First-principles data

With PBE+D3(BJ), we obtain for trigonal Nb₂W₂S₅Se₃ (space group P3m1) a unit cell volume of 227.0 Å³, a number of atoms in the cell of 12 and a volume per atom of 18.92 Å³. With PBEsol, we obtain for tetragonal LaAg₈Al₄ (space group I4/mcm) a unit cell volume (52 atoms) of 959.4 Å³. With PBE, we obtain for tetragonal NaScMn₂O₆ (space group I4̄2m) (remark: not the ground state) a unit cell volume (20 atoms) of 199.9 Å³ and a volume per atom of 9.995 Å³. With r2SCAN, we obtain for ZrTiNi2Si2 (space group Pmn21) a unit-cell volume of 167.3 Å³ and a number of formula units Z of 2. With r2SCAN, we obtain for rhombohedral Cd₁₀Ga₃O₁₆ (space group R3̄m) a unit-cell volume (hexagonal axes, 87 atoms) of 1125 Å³. Calculations on rhombohedral B₃N₂As (space group R32) with GFN1-xTB (tight binding) (remark: doubtful: it relaxed to a cell whose proportions differ from the given one's by over 8%) yield a unit cell volume (hexagonal axes, 36 atoms) of 433.2 Å³ and a volume per atom of 12.03 Å³. With PBEsol, we obtain for B1 ScN a volume of the conventional unit cell of 88.99 Å³ and a number of atoms in the cell of 8. Calculations on HfNbSi2O8 (space group I-4) with PBEsol yield a volume of the conventional unit cell of 227.1 Å³ and a number of formula units Z of 2. With PBEsol, we obtain for tetragonal Ti₅TaIr₂ (space group P4̄m2) a unit cell volume (8 atoms) of 123.6 Å³. Calculations on orthorhombic Cd₂ZnTe₃ (space group Imm2) with PET-OMAD-S (machine-learned potential) yield a unit cell volume (Z = 2) of 384.4 Å³. With r2SCAN, we obtain for hexagonal La₃Co₃Sn (space group P6₃/m) a unit cell volume of 347.9 Å³ and a number of atoms in the cell of 14. Calculations on monoclinic KBr₂Cl (space group C2/m) with r2SCAN+rVV10 yield a cell volume V of 541.9 Å³ and a number of atoms in the cell of 16.